According to r²SCAN+SOC, WMoTe4 (P-6m2, no. 187) has a calculated band gap of 0.7 eV.

At the DFT (r2SCAN) level, La2Ag15In2 (R-3m, no. 166) shows a calculated band gap of 0.0 eV.

According to DFT (r2SCAN), TiCu3Ga (Cmcm) has a resistivity times mean free path along worst axis of 21.3 ×10⁻¹⁶ Ω m².

At the DFT (r2SCAN) level, Fe3Co3Si2 (R3m) shows an elastic constant (C11) of 432 GPa, an elastic constant (C12) of 159 GPa, an elastic constant (C13) of 134 GPa, an elastic constant (C33) of 455 GPa, an elastic constant (C44) of 112 GPa and an elastic constant (C14) of -35.1 GPa.

According to r²SCAN+rVV10 with HSE06 band edges, cubic LiCl (100) on cubic Li2S (111) has a valence offset (film less substrate) of -2.21 eV and a conduction offset (film less substrate) of 1.36 eV.

At the DFT (r2SCAN) level, CaGe2F6 (C2/c, no. 15) shows a calculated least direct gap of 4.90 eV.

According to DFT (r2SCAN), CaYRh2 (P4/mmm) has a shear modulus of 36.6 GPa, a Young's modulus of 96.6 GPa, a Poisson ratio of 0.32, a density of 7.00 g/cm³, a hydrostatic bulk modulus of 89.1 GPa and a universal anisotropy index of 0.03.

At the PBE0 level, phosphorus at the germanium position (P_Ge) in alpha-quartz GeO2 (P3121, no. 152) (remark: the host may rearrange around P_Ge(-1)) shows a transition level above valence band (+1/-1) of 5.74 eV.